{"compound": "B3 H8 Rb1", "space_group": "#63", "method": "r²SCAN shifted to the HSE06 gap", "direct-transition absorption onset at α = 1 × 10⁴ cm⁻¹ [eV]": 7.42, "computed blueshift of the absorption onset from the bandgap [eV]": 0.30, "direct-transition absorption onset at α = 10 × 10⁴ cm⁻¹ [eV]": 7.57, "α_direct at λ = 589 nm [per μm]": 0.00, "ideal solar cell efficiency for a 0.5 μm thick absorber with direct absorption only [%]": 0.0}
{"compound": "Ba1 F3", "space_group": "#166", "method": "r2SCAN meta-GGA", "m*_DOS (electrons) [m_e]": 29, "conduction-band effective DOS at 300 K [per cm³]": 3.9e+21, "m_h* [m_e]": 7.6, "hole DOS effective mass [m_e]": 18, "300 K effective density of valence-band states N_V [per cm³]": 2e+21, "energy offset ΔE to the next same-spin valence band [eV]": 0.00}